{"formula": "strontium lanthanum germanide Sr3La4Ge13", "sg": "Cmcm, orthorhombic", "xc": "PBEsol", "net magnetic moment μ [μ_B/atom]": 0.00}
{"formula": "FeNbTe", "sg": "F-43m", "xc": "r2SCAN+rVV10", "net magnetic moment μ [μ_B/atom]": 0.30}
{"formula": "Cr(OH)Cl2", "sg": "Fddd, orthorhombic", "xc": "r2SCAN+U", "net magnetic moment μ [μ_B/atom]": 0.00}
{"formula": "calcium magnesium platinum oxide Ca2MgPtO6", "sg": "P21/c, monoclinic", "xc": "r²SCAN", "net magnetic moment μ [μ_B/atom]": 0.20}
{"formula": "TiMnO3", "sg": "R3c", "xc": "LDA", "net magnetic moment μ [μ_B/atom]": 0.00}
{"formula": "BeZnSn2As4", "sg": "I-4", "xc": "r2SCAN+rVV10", "net magnetic moment μ [μ_B/atom]": 0.00}
{"formula": "NiGeIrO6", "sg": "P-31c, trigonal", "xc": "r2SCAN+U", "net magnetic moment μ [μ_B/atom]": 0.00}
{"formula": "Gd2Si2O7", "sg": "Pnma", "xc": "r²SCAN", "remark": "the magnetic order is undecided", "net magnetic moment μ [μ_B/atom]": 0.00}
{"formula": "W5CrIr6", "sg": "Immm", "xc": "r²SCAN", "net magnetic moment μ [μ_B/atom]": 0.00}
{"formula": "In2SiTe", "sg": "I-42d, tetragonal", "xc": "r2SCAN+rVV10", "net magnetic moment μ [μ_B/atom]": 0.00}
{"formula": "NiRh4Pt5 intermetallic", "sg": "Pmmm, orthorhombic", "xc": "r²SCAN", "net magnetic moment μ [μ_B/atom]": 0.00}
{"formula": "MoRu intermetallic", "sg": "P-3m1, trigonal", "xc": "r²SCAN", "net magnetic moment μ [μ_B/atom]": 0.00}
{"formula": "Li4MnSnW2O12", "sg": "P1, triclinic", "xc": "r2SCAN+U", "net magnetic moment μ [μ_B/atom]": 0.15}
{"formula": "Ta9W3Fe14 intermetallic", "sg": "R3m, rhombohedral", "xc": "r²SCAN", "net magnetic moment μ [μ_B/atom]": 0.01}
{"formula": "NdHfSbO6", "sg": "P312, trigonal", "xc": "r²SCAN", "remark": "4f moments left out", "net magnetic moment μ [μ_B/atom]": 0.00}
{"formula": "Li3Ti8Co8NiSn3Sb5", "sg": "R3m, rhombohedral", "xc": "r2SCAN+rVV10", "net magnetic moment μ [μ_B/atom]": 0.00}